| Formula | Space group | System | Theory | Remark | Result |
|---|---|---|---|---|---|
| InHg2CuSe4 | Cm | - | r²SCAN+rVV10 | - | shear modulus 16 GPa; Young's modulus 44 GPa |
| InYSTe | R3m | - | r2SCAN meta-GGA | - | lattice constant a 4.216 Å; lattice constant c 23.94 Å; density 4.913 g/cm³; mean distance to the nearest neighbour 2.938 Å |
| LaRh2O6 | P-31m | - | SOGGA | - | density of states within about 0.4 eV of the Fermi level 0.666 states/eV per atom; spin polarisation near the Fermi level -14.78 %; largest spin moment on one atom 0.687 μB |
| Pt3Pd3V2 | Pmmm | - | r2SCAN meta-GGA | - | density of states within about 0.2 eV of the Fermi level 0.744 states/eV per atom; spin polarisation near the Fermi level 47.17 %; largest spin moment on one atom 1.335 μB |
| Ba2Sn3Bi4 | P-1 | - | r²SCAN+rVV10 | - | volume 35.3 Å³/atom |
| Ga2SiSe | I-42d | interstitial H, in the growth that favours it most | r²SCAN with HSE06 band edges | - | formation energy with Fermi level at valence band top (charge +1) 0.75 eV; formation energy with Fermi level at valence band top (charge -1) 2.84 eV |
| La2Si2O7 | P1 | electrons | r²SCAN with spin–orbit coupling | The electrons are so heavy that they may hop rather than move in bands, which the calculation assumes | highest power factor over relaxation time (300 K) 5.2 ×10¹⁰ W/(m K² s); highest power factor over relaxation time (600 K) 4.1 ×10¹⁰ W/(m K² s); highest power factor over relaxation time (900 K) 3.3 ×10¹⁰ W/(m K² s) |
| Mg6SnO8 | Fm-3m | Co on Sn's site | HSE06 hybrid DFT | further charges may be stable; The perfect crystal gains by a distortion that a defect or a carrier set off in another calculation, so it is probably unstable at 0 K, and these numbers are for the undistorted form | transition level above valence band (+1/0) 0.33 eV; transition level below conduction band (+1/0) 5.25 eV; transition level above valence band (0/-1) 2.13 eV; transition level below conduction band (0/-1) 3.44 eV; transition level above valence band (-1/-2) 4.58 eV; transition level below conduction band (-1/-2) 0.99 eV |